Simulation summary

r²SCAN+U gives Zn2Fe(PO4)2 (P-1) a fully spin-polarised energy range at the top of the valence band of 1.25 eV and a spin splitting between the conduction band edges of 0.16 eV.
r2SCAN gives KYb(NH2)4 (C2/c) a fully spin-polarised energy range at the top of the valence band of 0.16 eV and a spin splitting between the conduction band edges of 2.22 eV.
r²SCAN+U predicts that CsNpV2O8 (C2/m) has a fully spin-polarised energy range at the top of the valence band of 1.19 eV and a spin splitting between the conduction band edges of 0.71 eV.
r²SCAN+U gives MgFeCrO4 (Imma) a fully spin-polarised energy range at the top of the valence band of 0.54 eV and a spin splitting between the conduction band edges of 1.93 eV.
r²SCAN+U gives CrSnF4 (C2/c) a fully spin-polarised energy range at the top of the valence band of 1.88 eV and a spin splitting between the conduction band edges of 0.34 eV.
r²SCAN+U gives Sr2UAmO6 (P21/c) a fully spin-polarised energy range at the top of the valence band of 2.32 eV and a spin splitting between the conduction band edges of 1.49 eV.
r²SCAN+U gives NiMn3Cm4O12 (P-1) a fully spin-polarised energy range at the top of the valence band of 0.89 eV and a spin splitting between the conduction band edges of 1.44 eV.
r²SCAN+U+rVV10 predicts that CrSO4·5H2O (P-1) has a fully spin-polarised energy range at the top of the valence band of 3.25 eV and a spin splitting between the conduction band edges of 0.33 eV.
r²SCAN+U gives Ca4Mn3AlO10 (Pm) a fully spin-polarised energy range at the top of the valence band of 0.12 eV and a spin splitting between the conduction band edges of 0.22 eV.
r²SCAN+U+rVV10 predicts that InCrVCl6 (P312) has a fully spin-polarised energy range at the top of the valence band of 0.74 eV and a spin splitting between the conduction band edges of 1.42 eV.
r2SCAN gives Am3CmZr4O14 (R-3m) a fully spin-polarised energy range at the top of the valence band of 1.36 eV and a spin splitting between the conduction band edges of 1.01 eV.
r²SCAN+rVV10 predicts that Rb3LaPu2S6 (C2/m) has a fully spin-polarised energy range at the top of the valence band of 1.70 eV and a spin splitting between the conduction band edges of 0.77 eV.
r²SCAN+U gives Li4ScUO6 (C2) a fully spin-polarised energy range at the top of the valence band of 1.38 eV and a spin splitting between the conduction band edges of 0.10 eV.
r²SCAN+U predicts that Ba2CaNi3F12 (R-3m) has a fully spin-polarised energy range at the top of the valence band of 0.17 eV and a spin splitting between the conduction band edges of 0.19 eV.
r²SCAN+U gives vanadium(III) oxyfluoride (VOF) (P2/m) a fully spin-polarised energy range at the top of the valence band of 3.14 eV and a spin splitting between the conduction band edges of 1.22 eV.
r²SCAN+rVV10 gives C12H12Br2Cl2CuN2 (P-1) a fully spin-polarised energy range at the top of the valence band of 0.58 eV and a spin splitting between the conduction band edges of 1.35 eV.